First-principles data

Within r2SCAN+U, MnFe2F6 [P42/mnm] is found to have a mean combined spin moment of each Mn atom and the polarization it induces of 5 μB and a mean combined spin moment of each Fe atom and the polarization it induces of 4 μB.
K₂Co(SO₄)₂·6H₂O Tutton's salt was studied in r2SCAN+U, where its mean combined spin moment of each Co atom and the polarization it induces equals 3 μB.
NiCu₂O₂ [#15] was studied in DFT-r2SCAN, where its mean combined spin moment of each Ni atom and the polarization it induces equals 2 μB.
Fe₂SrI₈ [#12] was studied in r2SCAN+U+rVV10, where its mean combined spin moment of each Fe atom and the polarization it induces equals 5 μB.